DFT results

With r2SCAN, we obtain for HfCo3B2 (P6/mmm) a net magnetic moment of 0.00 μB per formula unit.
With PBEsol, we obtain for Fe5PtNi6 (Immm) (remark: another spin order may be lower) a magnetic moment of 17.44 μB/formula unit.
With r2SCAN, we obtain for PrAuSbAs (P4/nmm) (remark: 4f moments left out) a magnetic moment per formula unit of 0.00 μB.
Calculations on Sn2WO7 (P2_1/c) with r2SCAN+rVV10 yield a total spin moment of 0.00 μB/formula unit.
With r2SCAN+rVV10, we obtain for KLa3GeTe3 (I4_132) a net magnetic moment of 0.00 μB per formula unit.
With r2SCAN, we obtain for CaIrAs (Cmcm) a net magnetic moment of 0.00 μB/formula unit.
Calculations on Ti5TaCo4 (P4/mmm) with r2SCAN yield a total spin moment of 3.50 μB per formula unit.
With B3LYP, we obtain for Ni2MnIn (Fm-3m) a total magnetic moment of 5.13 μB/formula unit.
With r2SCAN+U, we obtain for Bi2NiRhO8 (P2/m) a total spin moment per formula unit of 0.00 μB.
Calculations on sodium ferrate(IV) (I-4) with r2SCAN (remark: the magnetic order is undecided) yield a magnetic moment of 0.00 μB/formula unit.
Calculations on Sr3MnRhO6 (C2/c) with r2SCAN yield a net magnetic moment of 0.00 μB per formula unit.
With r2SCAN, we obtain for La2Y68Hf3Mo11O144 (P1) a net moment per formula unit of 0.00 μB.
Calculations on UFeSi (Pnma) with r2SCAN (remark: the magnetic order is undecided) yield a total magnetic moment of 0.53 μB/formula unit.
Calculations on FePt2Ni (Cmmm) with optPBE-vdW yield a magnetic moment per formula unit of 4.68 μB.
With r2SCAN+rVV10, we obtain for CsBrClF (Cm) a magnetic moment per formula unit of 0.00 μB.
With r2SCAN, we obtain for Ba2HfOS3 (Cmcm) a magnetic moment of 0.00 μB per formula unit.
Calculations on K5SbS4Cl2 (Amm2) with r2SCAN+rVV10 yield a net moment of 0.00 μB/formula unit.
With PBEsol, we obtain for Sr2TiMnSe6 (P-3m1) (remark: another spin order may be lower) a net magnetic moment per f.u. of 2.78 μ_B.
Calculations on Ti3ZnAl2 (P4/mmm) with r2SCAN yield a total magnetic moment of 1.88 μB/formula unit.
Calculations on Mn6OsIr6 (I4mm) with r2SCAN yield a total magnetic moment of 0.00 μB per formula unit.
Calculations on Ba3Dy2Ag2O5Te2 (Cmc2_1) with r2SCAN+rVV10 (remark: 4f moments left out) yield a net moment per formula unit of 0.00 μB.
With r2SCAN, we obtain for ZnGa2SiN4 (Pmn2_1) a magnetic moment of 0.00 μB per formula unit.
With r2SCAN+rVV10, we obtain for V2Se (P4/nmm) (remark: the magnetic order is undecided) a magnetic moment of 0.00 μB/formula unit.
With r2SCAN, we obtain for lanthanum monofluoride (C2) (remark: the magnetic order is undecided) a total spin moment of 0.0 μB/formula unit.